Simulation summary

crystal	symmetry	functional	result
monoclinic Tl2CaPaTe4	P2/m	r2SCAN+rVV10 shifted to the HSE06 gap	RI at 589 nm (along b) 2.52; refractive index at 589 nm in a direction 29° from the a axis 3.10; n (λ = 589 nm, E at 11° to c) 3.26
tetragonal Ba2MgO2Cl2	I4/mmm	r2SCAN shifted to the HSE06 gap	ordinary refractive index at 589 nm 1.84; refractive index n in the crystallographic c direction at λ = 589 nm 1.89
triclinic NaLiAs2S4	P1	r2SCAN shifted to the HSE06 gap	n (λ = 589 nm, E at 42° to c) 2.62; RI at 589 nm (along b) 2.78; refractive index at 589 nm in a direction 14° from the a axis 3.10
monoclinic C6H10Br2Cl2CuN8	P21/c	r2SCAN+rVV10 shifted to the HSE06 gap	refractive index at 589 nm in a direction 34° from the a axis 1.81; n (λ = 589 nm, E at 36° to c) 1.90; RI at 589 nm (along b) 1.93